- V2W3Mo2 (C2/m): r2SCAN meta-GGA reflectivity at 450 nm 56 %, reflectivity at 550 nm 56 %, reflectivity at 633 nm 58 %, reflectivity at 650 nm 59 %
- tetragonal Ba<sub>2</sub>Pd<sub>4</sub>Ge<sub>3</sub>As (P-4m2): r2SCAN meta-GGA reflectivity at 450 nm 35 %, reflectivity at 550 nm 58 %, reflectivity at 633 nm 64 %, reflectivity at 650 nm 65 %
- monoclinic Mg<sub>2</sub>AgZnGa (P2<sub>1</sub>/m): r2SCAN meta-GGA reflectivity at 450 nm 75 %, reflectivity at 550 nm 72 %, reflectivity at 633 nm 71 %, reflectivity at 650 nm 71 %
- tetragonal MnCo<sub>5</sub> (P4/mmm): r2SCAN meta-GGA reflectivity at 450 nm 55 %, reflectivity at 550 nm 53 %, reflectivity at 633 nm 54 %, reflectivity at 650 nm 55 %